Calculated properties

Crystal & Symmetry & Method & Result \\
\hline
NaPdHg & Imma & r2SCAN meta-GGA & free-carrier plasma frequency 5.20 eV; rms band velocity at the Fermi level 9.17 ×10⁵ m/s; product of resistivity and mean free path 17.1 ×10⁻¹⁶ Ω m²; minimum plasma frequency 4.69 eV; maximum plasma energy ħω_p 5.48 eV; product of resistivity and electron mean free path along the most favourable axis 15.9 ×10⁻¹⁶ Ω m² \\
MnPt₂ & No. 63 & r2SCAN meta-GGA & free-carrier plasma frequency 3.94 eV; rms band velocity at the Fermi level 3.63 ×10⁵ m/s; product of resistivity and mean free path 13.9 ×10⁻¹⁶ Ω m²; minimum plasma frequency 3.21 eV; maximum plasma energy ħω_p 4.27 eV; product of resistivity and electron mean free path along the most favourable axis 11.7 ×10⁻¹⁶ Ω m² \\
La₅CoPb₃ & No. 193 & r2SCAN meta-GGA & free-carrier plasma frequency 1.47 eV; rms band velocity at the Fermi level 2.44 ×10⁵ m/s; product of resistivity and mean free path 60.3 ×10⁻¹⁶ Ω m²; minimum plasma frequency 1.14 eV; maximum plasma energy ħω_p 1.98 eV; product of resistivity and electron mean free path along the most favourable axis 35.5 ×10⁻¹⁶ Ω m² \\
Ti₂Ir₅AlB₂ & No. 127 & r2SCAN meta-GGA & free-carrier plasma frequency 3.15 eV; rms band velocity at the Fermi level 3.50 ×10⁵ m/s; product of resistivity and mean free path 18.2 ×10⁻¹⁶ Ω m²; minimum plasma frequency 0.92 eV; maximum plasma energy ħω_p 5.29 eV; product of resistivity and electron mean free path along the most favourable axis 6.54 ×10⁻¹⁶ Ω m² \\
Ni₂CoGe & No. 139 & r2SCAN meta-GGA & free-carrier plasma frequency 3.52 eV; rms band velocity at the Fermi level 2.70 ×10⁵ m/s; product of resistivity and mean free path 14.2 ×10⁻¹⁶ Ω m²; minimum plasma frequency 3.38 eV; maximum plasma energy ħω_p 3.59 eV; product of resistivity and electron mean free path along the most favourable axis 13.5 ×10⁻¹⁶ Ω m² \\
VZnAl₂ & No. 119 & r2SCAN meta-GGA & free-carrier plasma frequency 3.80 eV; rms band velocity at the Fermi level 4.89 ×10⁵ m/s; product of resistivity and mean free path 17.8 ×10⁻¹⁶ Ω m²; minimum plasma frequency 3.68 eV; maximum plasma energy ħω_p 4.04 eV; product of resistivity and electron mean free path along the most favourable axis 14.8 ×10⁻¹⁶ Ω m² \\
MnRh₃H₄ & No. 221 & r2SCAN meta-GGA & free-carrier plasma frequency 4.43 eV; rms band velocity at the Fermi level 4.95 ×10⁵ m/s; product of resistivity and mean free path 13.9 ×10⁻¹⁶ Ω m²; spin polarization of the current 20 % \\
V₂WCr & No. 225 & r2SCAN meta-GGA & free-carrier plasma frequency 4.94 eV; rms band velocity at the Fermi level 4.29 ×10⁵ m/s; product of resistivity and mean free path 9.15 ×10⁻¹⁶ Ω m² \\